1. La2PdPt4Ga3 (P-4m2): r²SCAN energy above the hull (EAH) 37 meV per atom, cohesive energy 5.33 eV atom⁻¹, density of states at the Fermi level 0.39 per eV per atom, bare Sommerfeld coefficient 9.3 mJ/(mol K²), calculated density 11.75 g cm⁻³, ΔHf (incl. SOC) -0.992 eV atom⁻¹
2. Al3AgSr2 (Cm): r²SCAN energy above the hull (EAH) 20 meV per atom, cohesive energy 3.15 eV atom⁻¹, density of states at the Fermi level 0.63 per eV per atom, bare Sommerfeld coefficient 8.94 mJ/(mol K²), calculated density 3.99 g cm⁻³